Calculated properties

Q: What does LDA give for α-yttrium trialuminide?
A: The volume of the conventional unit cell is 149.3 Å³ and the number of atoms in the cell is 8.

Task: estimate the MACE-MPA-0 (machine-learned potential) result for intermetallic TiRh2Al (Fm-3m).
Answer: volume of the conventional unit cell (16 atoms) 227.8 Å³

Task: estimate the PBEsol result for Au2ZnSiS2Se2 (C2).
Answer: volume of the conventional unit cell 346.0 Å³ and number of formula units Z 2

Task: estimate the EAM (force field) result for intermetallic NiPt (R-3m).
Answer: volume of the conventional unit cell (hexagonal axes, 6 atoms) 75.93 Å³

Q: What does LDA give for hafnium molybdenum silicide (Hf2MoSi6) (I4/mmm)?
A: The volume of the conventional unit cell (Z = 2) is 262.5 Å³.

Q: What does r2SCAN+rVV10 give for cesium manganese scandium selenide (CsMnScSe3) (Cmcm)?
A: The volume of the conventional unit cell (Z = 4) is 671.3 Å³ and the volume per atom is 27.97 Å³.

Q: What does r2SCAN give for SrPbF6 (R-3)?
A: The volume of the conventional unit cell (hexagonal axes) is 325.0 Å³ and the number of atoms in the cell is 24.

Task: estimate the r2SCAN result for Ta4Co2C (Fd-3m).
Answer: volume of the conventional unit cell (112 atoms) 1569 Å³ and volume per atom 14.01 Å³